| formula | symmetry | case | theory | remark | result |
|---|---|---|---|---|---|
| Cu4Si4Y3 | Immm | - | r2SCAN meta-GGA | - | Im ε_inter at ħω = 3 eV 10; Im ε_inter at ħω = 5 eV 9.9 |
| Co2Pd5Pt5 | C2/m | - | r2SCAN meta-GGA | - | volume per atom 15 Å3/atom |
| As5Ge5P24 | P-1 | - | r2SCAN+rVV10 | - | volume per atom 22 Å3/atom |
| Pd4RhZn5 | P4/mmm | - | HSE06 hybrid DFT | - | density of electronic states g(E) within roughly 0.2 eV on either side of the Fermi level 0.189 states/eV per atom |
| AgCl6CsPd | P312 | - | HSE06 hybrid DFT | - | calculated minimum direct band gap 1.78 eV; calculated energy gap including spin-orbit interaction 1.70 eV |
| ScTe2 | Immm | - | r2SCAN+U+rVV10 | - | net spin moment 0.0 μB per atom |
| MnSe4SrY | P21/m | - | r2SCAN+rVV10 | - | C44 21.4 GPa; C55 26.7 GPa; C66 5.8 GPa; C15 -6.5 GPa; C25 -2.0 GPa; C35 5.3 GPa |
| Ca6LaSr | C2/m | - | r2SCAN meta-GGA | - | C11 31.3 GPa; C12 14.3 GPa; C13 6.5 GPa; C22 23.4 GPa; C23 15.7 GPa; C33 29.2 GPa |
| Ca4Sb2O(001)/Rb2SnCl6(100) heterostructure | - | - | r2SCAN+rVV10 with HSE06 band edges | - | valence band discontinuity ΔEv (positive if higher in Ca4Sb2O) 3.87 eV; conduction band discontinuity ΔEc (positive if higher in Ca4Sb2O) 1.46 eV |
| NiRh3Sc4 | P4/mmm | - | r2SCAN meta-GGA | - | Sc 3d orbital occupancy per atom 1.8; normalized first moment of the occupied Sc 3d projected density of states about EF -2.59 eV; Ni 3d orbital occupancy per atom 8.9; normalized first moment of the occupied Ni 3d projected density of states about EF -2.15 eV; Rh 4d orbital occupancy per atom 8.4; normalized first moment of the occupied Rh 4d projected density of states about EF -2.94 eV |
| LaCd(100)/WO3(001) junction | - | - | r2SCAN+rVV10 | this method failed a lab check: work of separation | work of separation W_sep 4.11 J m-2 |
| Cs2GeO2S | C2/m | - | r2SCAN+rVV10 | - | b-axis hole mass mh,b 2.0 m_e; mh at 9° to the (100) plane normal 4.6 m_e; hole effective mass at 9° from the c axis 11 m_e |
| CrSn4 | Im-3m | at the lattice parameters of CrAl4 | DFT (PBEsol) | - | net spin moment 0.3 μB per atom |
| olivine-type Mg2S4Si | Pnma | Mg_Si | r2SCAN with HSE06 band edges | further charges may be stable | number of unpaired spins in charge state +3 1; number of unpaired spins in charge state +2 0.00; number of unpaired spins in charge state -1 1; number of unpaired spins in charge state -2 0.00 |
| C12H25NO5 | P1 | - | r2SCAN+rVV10 | - | nitrogen electric field gradient (Vzz) 1.79 ×10²¹ V/m²; EFG asymmetry parameter η at the N site 0.21; N NQCC (absolute value) 0.883 MHz; position of the highest-frequency peak in the nitrogen NQR spectrum 0.709 MHz |
| Pnma PtGe(001) on Pnma SrRuO3(010) | - | - | r2SCAN+rVV10 | - | work of separation W_sep 2.07 J m-2; smallest cross-interface atomic separation 1.79 Å; contact potential difference -0.02 eV |
| Cd3Hg8IrS4Te8 | Cm | - | r2SCAN+rVV10 | - | mass density 7.55 g/cm3; energy relative to competing phases 146 meV atom⁻¹; cohesive energy Ec 2.28 eV/atom; density of states at the Fermi level 0.04 per eV per atom |
| C2HfIn2V3 | P3m1 | - | DFT (PBEsol) | - | density of electronic states g(E) within roughly 0.2 eV on either side of the Fermi level 0.646 states/eV per atom |
| MgNiYZn | F-43m | - | r2SCAN meta-GGA | - | Im ε_inter at ħω = 0.5 eV 123; Im ε_inter at ħω = 0.75 eV 47; Im ε_inter at ħω = 1 eV 21; Im ε_inter at ħω = 1.25 eV 14; Im ε_inter at ħω = 1.5 eV 14; Im ε_inter at ħω = 2 eV 9.4 |
| FrPaS3 | Pm-3m | - | r2SCAN+rVV10 | - | density of states effective mass for electrons 7.8 m_e; Nc at 300 K 5.5e+20 cm⁻³; energy separation to the next conduction band 0.00 eV; effective mass of holes 0.67 m_e; valence-band density-of-states effective mass 3.5 m_e; Nv at 300 K 1.7e+20 cm⁻³ |
| CoZr2S4 | Cm | - | r2SCAN meta-GGA | - | cobalt electric field gradient (Vzz) 4.75 ×10²¹ V/m²; EFG asymmetry parameter η at the Co site 0.67; Co NQCC (absolute value) 48.2 MHz; position of the highest-frequency peak in the cobalt NQR spectrum 9.84 MHz |
| AlGdO3 | Pm-3m | - | r2SCAN meta-GGA | - | gadolinium electric field gradient (Vzz) 0.00 ×10²¹ V/m²; aluminum electric field gradient (Vzz) 0.00 ×10²¹ V/m²; oxygen electric field gradient (Vzz) 0.094 ×10²¹ V/m²; EFG asymmetry parameter η at the O site 0.00; O NQCC (absolute value) 0.058 MHz; position of the highest-frequency peak in the oxygen NQR spectrum 0.017 MHz |
| LaO15Sr4Ti5 | C2/m | - | r2SCAN+U | - | C46 0.9 GPa |
| ITe2Tl5 | I4/mcm | - | r2SCAN+rVV10 | - | ⟨q_Bader⟩(Tl) 0.42 e; ⟨q_Bader⟩(Te) -0.75 e; ⟨q_Bader⟩(I) -0.58 e |